InGa2BAs3P in Cm | DFT-r2SCAN | conventional cell volume: 336.5 Å³ | number of atoms in the cell: 16
AgBiO3 in R-3c | DFT-r2SCAN | conventional cell volume (hexagonal axes, Z = 6): 408.6 Å³
In4NP2Sb in P3m1 | MS-PBEl | conventional cell volume: 203.8 Å³ | number of atoms in the cell: 8
C18H20CuN6O14 in P-1 | r2SCAN+rVV10 | conventional cell volume (Z = 1): 541.6 Å³ | volume per atom: 9.180 Å³